Computed values

1. AlGe2Si2As in Pmn21, temperature: 300: Boltzmann equation in r2SCAN+rVV10 direction-averaged lattice thermal conductivity κ_L at 300 K from dispersion-corrected r2SCAN 72.6 W/m-K, smallest eigenvalue of the κ_L tensor at 300 K (r2SCAN-BTE) 58.30 W/m-K, ratio of maximum to minimum directional lattice thermal conductivity at 300 K from the Boltzmann transport equation with the r2SCAN functional 1.53, mean ratio of phonon line width to phonon frequency at 300 K (DFT-BTE, r2SCAN) 0.20 %, Wigner coherence term as a fraction of the total lattice thermal conductivity at 300 K (r2SCAN, Boltzmann transport) 1.25 %
2. 3C-SiC in F-43m, temperature: 300: Boltzmann equation in r2SCAN+rVV10 direction-averaged lattice thermal conductivity κ_L at 300 K from dispersion-corrected r2SCAN 501.0 W/m-K, smallest eigenvalue of the κ_L tensor at 300 K (r2SCAN-BTE) 501.21 W/m-K, ratio of maximum to minimum directional lattice thermal conductivity at 300 K from the Boltzmann transport equation with the r2SCAN functional 1.00, mean ratio of phonon line width to phonon frequency at 300 K (DFT-BTE, r2SCAN) 0.13 %, Wigner coherence term as a fraction of the total lattice thermal conductivity at 300 K (r2SCAN, Boltzmann transport) 0.66 % [experimental value: thermal conductivity 490 W/(m K) (β (3C), single crystal, 300 K)]